Simulation summary

At the r²SCAN level, AuAgSe2 in C2/m shows a Fermi-level DOS including spin-orbit effects of 0.13 per eV per atom. At the r²SCAN level, G-phase Ni16Ta6Si7 shows a Fermi-level DOS including spin-orbit effects of 0.60 per eV per atom and a spin-orbit-corrected cohesive energy E_coh of 5.82 eV atom⁻¹. At the r²SCAN level, IrNi4Nb in F-43m shows a Fermi-level DOS including spin-orbit effects of 0.62 per eV per atom and a spin-orbit-corrected cohesive energy E_coh of 5.46 eV atom⁻¹. At the r²SCAN level, Hf2ScCa3P6 in C2/m shows a Fermi-level DOS including spin-orbit effects of 0.21 per eV per atom and a spin-orbit-corrected cohesive energy E_coh of 4.98 eV atom⁻¹. According to r²SCAN, Ga8Pt6Mg in R-3 has a Fermi-level DOS including spin-orbit effects of 0.21 per eV per atom. According to r2SCAN+rVV10, PaAc2Rb3Te6 in C2/m has a Fermi-level DOS including spin-orbit effects of 0.54 per eV per atom. According to r²SCAN, Ga4Au2Y3 in C2/m has a Fermi-level DOS including spin-orbit effects of 0.32 per eV per atom. According to r²SCAN, VAc2N3 in C2/c has a Fermi-level DOS including spin-orbit effects of 0.45 per eV per atom. According to r²SCAN, GaIr2LaSi in I4mm has a Fermi-level DOS including spin-orbit effects of 0.45 per eV per atom. At the r²SCAN level, BiSn3Ti12 in Pmmm shows a Fermi-level DOS including spin-orbit effects of 0.78 per eV per atom. At the r²SCAN level, PdHf in Cmcm shows a Fermi-level DOS including spin-orbit effects of 0.59 per eV per atom. According to r²SCAN, YGa2Sn in P4/mmm has a Fermi-level DOS including spin-orbit effects of 0.47 per eV per atom. At the r²SCAN level, Sc2Co2Sn in Cmmm shows a Fermi-level DOS including spin-orbit effects of 0.43 per eV per atom. According to r²SCAN, Ir2MoNb in P4/mmm has a Fermi-level DOS including spin-orbit effects of 0.74 per eV per atom. According to r2SCAN+rVV10, AuSbSe in Pmn21 has a Fermi-level DOS including spin-orbit effects of 0.19 per eV per atom. At the r²SCAN level, La3O4Te in P4/mmm shows a Fermi-level DOS including spin-orbit effects of 0.30 per eV per atom. According to r²SCAN, Sc4HfCo5 in P4/mmm has a Fermi-level DOS including spin-orbit effects of 0.34 per eV per atom and a spin-orbit-corrected cohesive energy E_coh of 4.85 eV atom⁻¹. According to r²SCAN, La3BiCu2O8 in P4mm has a Fermi-level DOS including spin-orbit effects of 0.05 per eV per atom. According to r²SCAN, Ni10HfCa in Pmmm has a Fermi-level DOS including spin-orbit effects of 0.76 per eV per atom and a spin-orbit-corrected cohesive energy E_coh of 4.65 eV atom⁻¹. According to r²SCAN, CaLaInSn in Pmmm has a Fermi-level DOS including spin-orbit effects of 0.41 per eV per atom. According to r²SCAN, Sn3Cu2Ca2 in Cmcm has a Fermi-level DOS including spin-orbit effects of 0.36 per eV per atom. At the r²SCAN level, ZnIr2Zr3 in Pmma shows a Fermi-level DOS including spin-orbit effects of 0.39 per eV per atom and a spin-orbit-corrected cohesive energy E_coh of 5.89 eV atom⁻¹. According to r2SCAN+rVV10, ScYLa2Sb4 in P2/m has a Fermi-level DOS including spin-orbit effects of 0.12 per eV per atom. According to r²SCAN, Sn6Ca7 in Pnma has a Fermi-level DOS including spin-orbit effects of 0.48 per eV per atom. According to r²SCAN, Ta3CoS6 in P6322 has a Fermi-level DOS including spin-orbit effects of 0.31 per eV per atom and a spin-orbit-corrected cohesive energy E_coh of 5.63 eV atom⁻¹. According to r²SCAN, Al3Os2 in I4/mmm has a Fermi-level DOS including spin-orbit effects of 0.36 per eV per atom and a spin-orbit-corrected cohesive energy E_coh of 5.81 eV atom⁻¹. At the r²SCAN level, PbRh6U in P4/mmm shows a Fermi-level DOS including spin-orbit effects of 0.83 per eV per atom. At the r2SCAN+U level, Ca3Mn2AmO8 in P4mm shows a Fermi-level DOS including spin-orbit effects of 0.14 per eV per atom. At the r2SCAN+rVV10 level, AlYTe2 in Pm shows a Fermi-level DOS including spin-orbit effects of 0.001 per eV per atom. At the r²SCAN level, Sn2InFe3 in P6/mmm shows a Fermi-level DOS including spin-orbit effects of 0.40 per eV per atom. At the r2SCAN+rVV10 level, CuYFrS3 in Cmcm shows a Fermi-level DOS including spin-orbit effects of 0.36 per eV per atom. At the r²SCAN level, Ga5Co6Ta in Cmmm shows a Fermi-level DOS including spin-orbit effects of 0.31 per eV per atom.